When triclinic C20H24CuN2O4 in P-1, triclinic is calculated with r²SCAN+rVV10, the unit cell volume (51 atoms) is 427.4 Å³ and the volume per atom is 8.380 Å³. When hexagonal Au5Cd in P-62m, hexagonal is calculated with r²SCAN, the unit-cell volume is 107.5 Å³ and the number of atoms in the cell is 6. When löllingite-type RuAs2 is calculated with PET-MAD-S 1.6 (machine-learned potential), the cell volume V is 101.5 Å³, the number of atoms in the cell is 6 and the volume per atom is 16.92 Å³. We ran HSE06+D3 on monoclinic InCl2Br in Cm, monoclinic and found that its conventional cell volume is 473.0 Å³ and its number of formula units Z is 4. When orthorhombic BaAg2GaSe4 in I222, orthorhombic is calculated with r²SCAN+rVV10, the unit-cell volume (16 atoms) is 406.2 Å³. We ran MACE-MPA-0 (machine-learned potential) on CoSn2 in I4/mcm and found that its cell volume is 222.8 Å³ and its number of formula units Z is 4. We ran r²SCAN+U+rVV10 on Tl4CoBr6 in Cc and found that its volume of the conventional unit cell (Z = 4) is 1482 Å³ and its volume per atom is 33.68 Å³. We ran HSE12+SOC on tetragonal Ba2IrO4 in I4/mmm, tetragonal and found that its volume of the conventional unit cell (14 atoms) is 212.8 Å³.